Calculations on tetragonal SnTeO₄F₂ in P-42₁m with r2SCAN+rVV10 yield a magnetic moment per formula unit of 0.00 μB.
Calculations on monoclinic Li₂HfWO₆ in Pc with r²SCAN yield a magnetic moment per formula unit of 0.00 μB.
Calculations on monoclinic RuAsP₃ in Pc with r2SCAN+rVV10 yield a magnetic moment per formula unit of 0.00 μB.
With r2SCAN+SOC, we obtain for Sr2CaRuO6 in I4/m (remark: other calculations of this phase find no net moment) a magnetic moment per formula unit of 1.99 μB.
With r²SCAN, we obtain for CsMoN2 in Fd-3m a magnetic moment per formula unit of 0.00 μB.
With r2SCAN+rVV10, we obtain for orthorhombic Ba₂Tb₂(CN₂)₅ in Cmcm (remark: 4f moments left out) a magnetic moment per formula unit of 0.00 μB.
With r²SCAN, we obtain for tetragonal Ti₅C₄N in I4/m a magnetic moment per formula unit of 0.00 μB.
With r²SCAN, we obtain for rhombohedral NaZn₄N₃ in R-3m a magnetic moment per formula unit of 0.00 μB.
With r²SCAN, we obtain for orthorhombic Sr₂AgO₃ in Immm a magnetic moment per formula unit of 0.00 μB.
Calculations on cubic YbNiH₃ in Pm-3m with r²SCAN yield a magnetic moment per formula unit of 0.00 μB.
With GGA-PBE, we obtain for CoAg in P-6m2 (remark: another spin order may be lower) a magnetic moment per formula unit of 1.69 μB.
Calculations on tetragonal Mn₂NiN in I4/mmm with r2SCAN+rVV10 yield a magnetic moment per formula unit of 0.00 μB.